Simulation summary

[DFT (r2SCAN)] Bi1 Mo1 O4 (space group P21/c): volume of the unit cell = 331.4 Å³, number of atoms in the cell = 24, volume per atom = 13.81 Å³
[DFT (PBEsol)] Cd1 F6 Zr1 (space group P-31c): volume of the unit cell (Z = 2) = 263.8 Å³, volume per atom = 16.49 Å³
[DFT (r2SCAN)] As2 Nb1 Si2 Zr1 (space group P4mm): volume of the unit cell (6 atoms) = 102.6 Å³, volume per atom = 17.10 Å³
[DFT (r2SCAN)] PbFCl-type NdSeF: volume of the unit cell (Z = 2) = 115.9 Å³
[PET-MAD-S 1.6 (machine-learned potential)] Ca2 O4 Sn1 (space group Pbam): volume of the unit cell (14 atoms) = 182.4 Å³
[DFT (r2SCAN)] NaCl-type CsF: volume of the unit cell (Z = 4) = 217.9 Å³
[DFT (PBEsol)] rock-salt LiI: volume of the unit cell (Z = 4) = 205.6 Å³
[r²SCAN+D3(BJ)-ATM] Sc2 Se1 (space group Pnma): volume of the unit cell (12 atoms) = 241.7 Å³, volume per atom = 20.15 Å³
[DFT (PBEsol)] Co1 Nb1 (space group Pm-3m): volume of the unit cell = 28.13 Å³, number of formula units Z = 1
[DFT (r2SCAN)] YAl2N3 (space group Amm2): volume of the unit cell (Z = 4) = 298.6 Å³, volume per atom = 12.44 Å³
[DFT (r2SCAN)] Au3 Pd2 (space group Immm): volume of the unit cell (10 atoms) = 164.3 Å³, volume per atom = 16.43 Å³
[MACE-MPA-0 (machine-learned potential)] CuAgMnSbS4 (space group I-4): volume of the unit cell = 360.9 Å³, number of atoms in the cell = 16